With r²SCAN+rVV10, we obtain for the Bi1 Mg3 Sb1 (0001) surface (P3m1, no. 156) (top layer a half layer of Mg, then Sb, from the bulk band edges) a surface electron affinity χ of 3.29 eV. Calculations on the (100) surface of VO3 (C2/m) (ending in VO2 over O, from the bulk band edges) with r²SCAN+rVV10 yield a surface electron affinity χ of 6.73 eV. Calculations on the (100) surface of Ca3GeO (Pnma) (ending in Ca over CaGeO, from the bulk band edges) with HSE06 (remark: The ionisation energy lies outside the usual range, so it may be wrong) yield a surface electron affinity χ of 1.15 eV. Calculations on the Cl2 Cs2 F4 Ti1 (010) surface (C2/m, no. 12) (film thickness 6.9 Å) with r2SCAN yield a surface electron affinity χ of 3.46 eV.